HfMnRhFe (space group F-43m)
functional: PBEsol
conventional cell volume (Z = 4): 225.1 Å³
volume per atom: 14.07 Å³

Al2Cu4Ti3 (space group No. 164)
functional: r2SCAN
conventional cell volume (Z = 1): 125.2 Å³

HfBaF6 (space group No. 148)
functional: r2SCAN
conventional cell volume (hexagonal axes, 24 atoms): 355.7 Å³

BiTl (space group No. 123)
functional: vdW-DF
conventional cell volume (2 atoms): 71.80 Å³

B4AlP3Sb2 (space group No. 44)
functional: PBEsol
conventional cell volume (20 atoms): 310.7 Å³

IrAsTe (space group Pca21)
functional: BEEF-vdW
conventional cell volume: 247.6 Å³
number of atoms in the cell: 12

TaZrSr2O6 (space group No. 225)
functional: PBEsol+U
conventional cell volume (Z = 4): 542.5 Å³

GaBiO3 (space group No. 161)
functional: MACE-MPA-0 (machine-learned potential)
conventional cell volume (hexagonal axes, Z = 6): 379.2 Å³

CoBa2O4 (space group No. 14)
functional: r2SCAN+U
conventional cell volume: 475.2 Å³
number of formula units Z: 4

Rb2CdF4 (space group I4/mmm)
functional: PBEsol
conventional cell volume (14 atoms): 268.9 Å³
volume per atom: 19.21 Å³

HfSi2C3 (space group No. 186)
functional: SCAN
conventional cell volume: 144.2 Å³
number of atoms in the cell: 12

Cu3AsS4 (space group No. 215)
functional: MACE-MPA-0 (machine-learned potential)
conventional cell volume: 149.6 Å³
number of formula units Z: 1
volume per atom: 18.70 Å³

AuSi2 (space group No. 61)
functional: MACE-MPA-0 (machine-learned potential)
conventional cell volume: 423.2 Å³
number of formula units Z: 8
volume per atom: 17.63 Å³

InLa2Te4Cl (space group No. 55)
functional: r2SCAN+rVV10
conventional cell volume (Z = 2): 477.4 Å³
volume per atom: 29.84 Å³

SnY (space group No. 63)
functional: r2SCAN+D3(BJ)-ATM
conventional cell volume (Z = 4): 217.7 Å³
volume per atom: 27.21 Å³

TaK2CsTe4 (space group No. 121)
functional: r2SCAN+rVV10
conventional cell volume: 653.3 Å³
number of formula units Z: 2

cubic TiSrO3
functional: PET-OMat-S (machine-learned potential)
conventional cell volume (5 atoms): 61.29 Å³
volume per atom: 12.26 Å³

Mo2Sn2CGe3 (space group No. 25)
functional: PET-OMat-S (machine-learned potential)
conventional cell volume (8 atoms): 169.0 Å³
volume per atom: 21.12 Å³

PtIrW2 (space group No. 25)
functional: PBEsol
conventional cell volume (4 atoms): 59.52 Å³
volume per atom: 14.88 Å³

VRb2SeS2 (space group No. 12)
functional: r2SCAN+rVV10
conventional cell volume: 731.5 Å³
number of formula units Z: 4

Hg4Te2SSe (space group Cm)
functional: PBEsol
conventional cell volume: 492.9 Å³
number of formula units Z: 2

Ca3BAsO3 (space group No. 194)
functional: r2SCAN
conventional cell volume: 269.9 Å³
number of atoms in the cell: 16
volume per atom: 16.87 Å³

Be2F3I (space group No. 8)
functional: rVV10
conventional cell volume (Z = 2): 227.3 Å³

Lu2CaO4 (space group No. 63)
functional: r2SCAN
conventional cell volume: 373.0 Å³
number of formula units Z: 4

OsCuAc2O8 (space group No. 2)
functional: r2SCAN
conventional cell volume (12 atoms): 166.7 Å³

GaTi2 (space group No. 194)
functional: revTPSS
conventional cell volume (Z = 2): 94.14 Å³
volume per atom: 15.69 Å³

Cu9AuAl2 (space group No. 164)
functional: MACE-MPA-0 (machine-learned potential)
conventional cell volume (Z = 1): 154.8 Å³
volume per atom: 12.90 Å³

AgSrI3Br3 (space group No. 1)
functional: HSE06
conventional cell volume (8 atoms): 353.0 Å³

Ba5Sb4 (space group No. 64)
functional: r2SCAN+rVV10
conventional cell volume (Z = 4): 1466 Å³

orthorhombic Bi2SiO5 (space group No. 36)
functional: MACE-MPA-0+D3(BJ) (machine-learned potential)
conventional cell volume: 449.7 Å³
number of formula units Z: 4

TiSi2O6 (space group No. 21)
functional: PBE
conventional cell volume: 288.1 Å³
number of formula units Z: 2

Cd2Zn2STe3 (space group No. 5)
functional: r2SCAN
conventional cell volume: 465.4 Å³
number of atoms in the cell: 16